DFT results

trigonal PbRu2O6 (No. 162) / r²SCAN / unit cell volume (9 atoms): 119.8 Å³
rhombohedral Nb2W3Al (No. 166) / vdW-DF3-opt2 / unit cell volume (hexagonal axes, Z = 3): 302.6 Å³
hexagonal LaGaSb2 (No. 191) / r2SCAN+rVV10 / unit cell volume: 655.2 Å³ / number of formula units Z: 6
hexagonal MoSSe (No. 186) / rev-vdW-DF2 / unit cell volume (6 atoms): 116.7 Å³
PdAg2Zn2 (R-3m) / r²SCAN / unit cell volume (hexagonal axes, 15 atoms): 229.8 Å³
rhombohedral LuAlTeS2 (No. 166) / HSE06+D3 / unit cell volume (hexagonal axes, 30 atoms): 765.0 Å³
cubic Cd3BeSe4 (No. 215) / r2SCAN+rVV10 / unit cell volume: 200.9 Å³ / number of atoms in the cell: 8
Zr8N8Te3Se (Imm2) / GGA-PBEsol / unit cell volume: 639.2 Å³ / number of atoms in the cell: 40 / volume per atom: 15.98 Å³